Simulation summary

| Crystal | Symmetry | Theory | Result |
|---|---|---|---|
| LaY2RhPd2In3 | Amm2 | mBEEF | cell volume (Z = 2) 400.6 Å³ |
| In2Ga2SbAs3 | C2 | PET-MAD-S 1.6 (machine-learned potential) | cell volume 431.4 Å³; number of atoms in the cell 16 |
| ZrNbCSi | R3m | PET-OMAD-S (machine-learned potential) | unit-cell volume (hexagonal axes) 177.2 Å³; number of atoms in the cell 12 |
| WAl4 | Cm, No. 8 | PET-OMat (a learned potential that was trained on PBE), at its own relaxed structure and not DFT's | unit-cell volume 483.3 Å³; number of formula units Z 6 |
| Y2MgCo2 | Immm, No. 71 | DFT (r2SCAN) | cell volume V 202.1 Å³; number of atoms in the cell 10; volume per atom 20.21 Å³ |
| RbAcS2 | P63/mmc | optB86b-vdW | unit-cell volume (8 atoms) 258.0 Å³ |
| Ca2NiAu3Ga4 | P-4m2 | DFT (PBEsol) | cell volume V (Z = 1) 189.2 Å³ |
| Ca3Lu4O9 | R3 | DFT (r2SCAN) | unit cell volume (hexagonal axes, Z = 3) 690.2 Å³ |